crystal  symmetry  method  remark  total spin moment per formula unit [μB]
Ca5Pt2Sn  I4/mcm  r2SCAN  -  0.00
Fe3Si  Pm-3m  PBE  -  6.23
Li2SrCa2O4 (lithium strontium calcium oxide)  R3m  r2SCAN  -  0.00
MgZnAlO2(BO3)  Pbam  r2SCAN  -  0.00
intermetallic Mn4FePtPd4  P4mm  PBEsol+SOC  not the ground state  20.59
Ag8Hg3RhSn4Se16  Cm  r2SCAN  -  0.00
NaCa2Ga2N2F  I4/mmm  r2SCAN  -  0.00
intermetallic ScZr2Sn  P4/mmm  r2SCAN  -  0.00
BeZn8As6 (beryllium zinc arsenide)  P21  r2SCANh  -  0.00
AgAu3Sc4O8  R-3m  r2SCAN  -  0.00
Cu2InAlTe4 (copper indium aluminum telluride)  I-4  r2SCAN+rVV10  -  0.00
Ni7Ge3 (nickel germanide)  Cmmm  r2SCAN  -  0.00
intermetallic Mg4Sc4CoNi  Cmmm  r2SCAN  another spin order may be lower  1.45
CaTiO3  R3c  r2SCAN  -  0.00
Gd2O2Te  I4/mmm  PBE  other calculations of this phase find no net moment  14.0
KNO2  P21/c  r2SCAN  -  0.00
Ti3VN4 (titanium vanadium nitride)  Pm-3m  SCAN  other calculations of this phase find no net moment  1.89
VOF2  C2/c  PBEsol  another spin order may be lower  1.0
Hg3CdAu8O16 (mercury cadmium gold oxide)  P-4  r2SCAN+rVV10  -  0.00
DyPtBi  F-43m  r2SCAN  other calculations of this phase find no net moment  4.88
CuSiO3·H2O dioptase  -  r2SCAN+U  in its own antiferromagnetic order  0.00
Th(OH)2F2  P42/mbc  r2SCAN  -  0.00
Eu3GaO (europium gallium oxide)  Pm-3m  PW91  -  22.00
Ag2HgSiTe3Se  P1  r2SCAN+rVV10  -  0.00